First-principles data

[r²SCAN] Ba3Ca2(BO3)3Cl (C2221): unit cell volume (Z = 4) = 1116 Å³
[r²SCAN] Fe17Ni12 (I-43m): unit cell volume = 667.0 Å³, number of formula units Z = 2